r²SCAN+rVV10 run on K2ReBr4Cl2 (C2/m) finished: formation energy from the elements = -1.33 eV atom⁻¹
r²SCAN run on Ga12MnY4 (No. 229) finished: Y 4d orbital occupancy per atom = 2.3, EF-referenced center of mass of the occupied Y 4d partial DOS = -2.62 eV, Mn 3d orbital occupancy per atom = 5.7, EF-referenced center of mass of the occupied Mn 3d partial DOS = -2.33 eV, Ga 4s orbital occupancy per atom = 1.1, EF-referenced center of mass of the occupied Ga 4s partial DOS = -6.27 eV
r²SCAN run on GaMnMoC (No. 187) finished: interband contribution to ε2 at 0.5 eV = 54, interband contribution to ε2 at 0.75 eV = 42, interband contribution to ε2 at 1 eV = 45, interband contribution to ε2 at 1.25 eV = 34, interband contribution to ε2 at 1.5 eV = 26, interband contribution to ε2 at 2 eV = 18
r²SCAN+rVV10 run on TlAlF6 (R-3), (01-12) surface (remark: about 0.8 eV less on a face of like energy) finished: surface semilocal IP = 10.76 eV, surface electron affinity at the semilocal level = 6.82 eV